First-principles data

Calculations on Li2RuSc3 [P4/mmm] with PBEsol (remark: doubtful) yield a total magnetic moment of 0.14 μB per formula unit.

Calculations on BeZn15Ba8O24 [Fmm2] with r²SCANh yield a total magnetization per formula unit of 0.00 Bohr magnetons.

Calculations on AgErAs2 [P4/nmm] with r²SCAN+rVV10 (remark: 4f moments left out) yield a total spin moment per formula unit of 0.00 μB.

Calculations on lithium disilicate [Pbcn] with r²SCAN yield a net magnetic moment of 0.00 μB per formula unit.

Calculations on Cs2P2S6 [Immm] with r²SCAN yield a net magnetic moment of 0.00 μB per formula unit.

Calculations on NaMnAs [P4/nmm] with HSE06 yield a magnetic moment of 0.00 μB per formula unit.

Calculations on CaB2C6 [Amm2] with r²SCAN yield a net moment per formula unit of 0.00 μB.

Calculations on lead fluorobromide [Pnma] with r²SCAN yield a magnetic moment of 0.00 μB/formula unit.